DFT results

| Compound | Symmetry | Method | Result |
|---|---|---|---|
| Mg17InAl11 | Cm | r2SCAN | volume 20.0 A^3/atom |
| LiBaB9O15 | R-3c | r2SCAN | heat of formation -2.70 eV/atom |
| BaLaZn2Si2 | P-3m1 | r2SCAN | real permittivity ε′ at 633 nm 2.4; dielectric loss factor ε″ at 633 nm wavelength 17 |
| Sr3Ir7Ga2 | R-3m | r2SCAN | real permittivity ε′ at 633 nm -14; dielectric loss factor ε″ at 633 nm wavelength 25 |